DFT results

[HSE] IrAlF₆ (R-3): unit cell volume (hexagonal axes, Z = 3) = 283.3 Å³, volume per atom = 11.80 Å³